Simulation summary

Q: What does r2SCAN give for Ca2HfO4 (#61)?
A: The vibrational contribution to the entropy at 50 K is 8.4 J/(mol K), the vibrational contribution to the entropy at 100 K is 35.0 J/(mol K), the vibrational contribution to the entropy at 200 K is 95.9 J/(mol K), the vibrational contribution to the entropy at 298 K is 147.7 J/(mol K), the vibrational contribution to the entropy at 600 K is 255.5 J/(mol K) and the vibrational contribution to the entropy at 1000 K is 341.6 J/(mol K).

Task: estimate the r2SCAN result for ScIr3Si7 (#167).
Answer: vibrational contribution to the entropy at 50 K 13 J/(mol K), vibrational contribution to the entropy at 100 K 63 J/(mol K), vibrational contribution to the entropy at 200 K 174 J/(mol K), vibrational contribution to the entropy at 298 K 262 J/(mol K), vibrational contribution to the entropy at 600 K 439 J/(mol K) and vibrational contribution to the entropy at 1000 K 575 J/(mol K)

Q: What does r2SCAN+U give for MnCrSnO6 (#102)?
A: The vibrational contribution to the entropy at 50 K is 3.6 J/(mol K), the vibrational contribution to the entropy at 100 K is 23.4 J/(mol K), the vibrational contribution to the entropy at 200 K is 80.1 J/(mol K), the vibrational contribution to the entropy at 298 K is 136.8 J/(mol K), the vibrational contribution to the entropy at 600 K is 266.4 J/(mol K) and the vibrational contribution to the entropy at 1000 K is 374.4 J/(mol K).

Task: estimate the r2SCAN+U result for ZnNiGeO4 (#91).
Answer: vibrational contribution to the entropy at 50 K 4.2 J/(mol K), vibrational contribution to the entropy at 100 K 23.1 J/(mol K), vibrational contribution to the entropy at 200 K 71.4 J/(mol K), vibrational contribution to the entropy at 298 K 116.9 J/(mol K), vibrational contribution to the entropy at 600 K 220.5 J/(mol K) and vibrational contribution to the entropy at 1000 K 304.5 J/(mol K)

Q: What does r2SCAN give for Ca3Mg2Cu2P4 (P-3m1)?
A: The vibrational contribution to the entropy at 50 K is 18 J/(mol K), the vibrational contribution to the entropy at 100 K is 81 J/(mol K), the vibrational contribution to the entropy at 200 K is 210 J/(mol K), the vibrational contribution to the entropy at 298 K is 305 J/(mol K), the vibrational contribution to the entropy at 600 K is 486 J/(mol K) and the vibrational contribution to the entropy at 1000 K is 625 J/(mol K).

Q: What does r2SCAN give for Ca4TiN4 (#2)?
A: The vibrational contribution to the entropy at 50 K is 7.2 J/(mol K), the vibrational contribution to the entropy at 100 K is 37.8 J/(mol K), the vibrational contribution to the entropy at 200 K is 114.3 J/(mol K), the vibrational contribution to the entropy at 298 K is 180.0 J/(mol K), the vibrational contribution to the entropy at 600 K is 319.5 J/(mol K) and the vibrational contribution to the entropy at 1000 K is 429.3 J/(mol K).

Task: estimate the r2SCAN+rVV10 result for C9H7NO4Zn (C2/c).
Answer: vibrational contribution to the entropy at 50 K 15 J/(mol K), vibrational contribution to the entropy at 100 K 57 J/(mol K), vibrational contribution to the entropy at 200 K 145 J/(mol K), vibrational contribution to the entropy at 298 K 224 J/(mol K), vibrational contribution to the entropy at 600 K 429 J/(mol K) and vibrational contribution to the entropy at 1000 K 634 J/(mol K)

Q: What does r2SCAN+rVV10 give for SrCuInTe3 (#11)?
A: The vibrational contribution to the entropy at 50 K is 49.8 J/(mol K), the vibrational contribution to the entropy at 100 K is 122.4 J/(mol K), the vibrational contribution to the entropy at 200 K is 216.0 J/(mol K), the vibrational contribution to the entropy at 298 K is 274.2 J/(mol K), the vibrational contribution to the entropy at 600 K is 377.4 J/(mol K) and the vibrational contribution to the entropy at 1000 K is 453.6 J/(mol K).